Computed values

formula; space group; case; method; remark; result
YSc(BO3)2; #148; -; r2SCAN; -; "elastic shear modulus 70.2 GPa; elastic modulus (E) 184 GPa; ν 0.31; theoretical density 3.83 g/cc; inverse volume compressibility 155 GPa; universal anisotropy 1.0"
Au3AgBi2; I4/mmm; -; HSE06; -; volume per atom 24.1 Å^3/atom
MgS; P63mc; -; HSE06@PBE; -; theoretical E_g (direct) 4.496 eV
C8H12Br2N5ORe; #2; -; HSE06; -; theoretical band gap E_g 3.12 eV
ordered K1.5Na1.5Bi; #129; -; r2SCAN+rVV10, Reuss's bound at 300 K; -; r2SCAN+rVV10 bulk modulus (Reuss average) at 300 K 15.5 GPa
Sc5Mg2RuIr2; #127; -; r2SCAN; -; "Sc 3d PDOS at E_F (states/eV/Sc atom) 0.96; Ru 4d PDOS at E_F (states/eV/Ru atom) 0.39; Ir 5d PDOS at E_F (states/eV/Ir atom) 0.43"
InSbSi2Te6; #149; -; r2SCAN+rVV10; -; "theoretical density 5.52 g/cc; signed distance to the hull of all other phases (positive above) -1 meV atom⁻¹; cohesive energy per atom 3.23 eV atom⁻¹"
PrAlO3; R-3c; -; r2SCAN; -; "phonon cutoff frequency 770 cm^-1; phonon band center 384 cm^-1; Debye temperature from the mean lattice vibrational frequency 737 K; width of the largest phonon bandgap 7 cm^-1; phonon zero-point energy E_ZP 71.4 meV atom⁻¹; specific heat capacity at constant volume c_V (T = 298 K) 0.427 kJ/(kg K)"
BaMnO2I; #63; -; HSE06; -; theoretical band gap E_g 3.92 eV
monoclinic ZrO2; #14; Al dopant on a Zr site complexed with a N dopant on an O site; HSE06; "Al_Zr–N_O(+6) has rearranged away from the named sites; Al_Zr–N_O(+6) may not be converged"; spin magnetic moment in the +6 charge state 0 μB
Cu2SnTe3; #44; at 3 GPa; PBEsol; -; electronic density of states near the Fermi level (within about 0.2 eV) 0.126 states/eV per atom
La6RuRhIn2; #148; -; r2SCAN; -; "ν 0.36; theoretical density 6.45 g/cc; inverse volume compressibility 48.8 GPa"